First-principles data

Task: estimate the r²SCAN result for MgZnCd3Te5 [P1].
Answer: volume of the unit cell 335.1 Å³, number of atoms in the cell 10 and volume per atom 33.51 Å³

Q: What does r²SCAN give for PbZrO3 [P21/m]?
A: The volume of the unit cell is 140.0 Å³ and the number of atoms in the cell is 10.

Q: What does r²SCAN give for InRh2Nb2Sb [I-42d, tetragonal]?
A: The volume of the unit cell (24 atoms) is 468.8 Å³.

Q: What does r2SCAN+rVV10 give for ideal beta-cristobalite BeF2?
A: The volume of the unit cell is 360.0 Å³ and the number of atoms in the cell is 24.

Task: estimate the r²SCAN result for K2LiTa3O9 [Cmmm].
Answer: volume of the unit cell 751.8 Å³, number of formula units Z 4 and volume per atom 12.53 Å³

Task: estimate the r²SCAN result for Ga3BP2Sb2 [Cm, monoclinic].
Answer: volume of the unit cell 348.4 Å³ and number of atoms in the cell 16

Q: What does r²SCAN give for PbCs2ClI4Br [I4mm, tetragonal]?
A: The volume of the unit cell (Z = 2) is 780.2 Å³.

Q: What does r²SCAN give for HfTi3V2Ta4C10 [Pm]?
A: The volume of the unit cell is 210.9 Å³ and the number of formula units Z is 1.

Q: What does GGA-PBEsol give for ordered PbSe0.5Te0.5 [R-3m, rhombohedral]?
A: The volume of the unit cell (hexagonal axes) is 369.6 Å³ and the number of atoms in the cell is 12.

Q: What does r2SCAN+D3(BJ) give for 2H-SiC?
A: The volume of the unit cell (Z = 2) is 40.92 Å³.

Task: estimate the r²SCAN result for InBi [I4/m].
Answer: volume of the unit cell 485.4 Å³, number of formula units Z 8 and volume per atom 30.34 Å³

Task: estimate the GGA-PBE result for CsPt2Sn [R-3m].
Answer: volume of the unit cell (hexagonal axes, Z = 3) 374.3 Å³ and volume per atom 31.19 Å³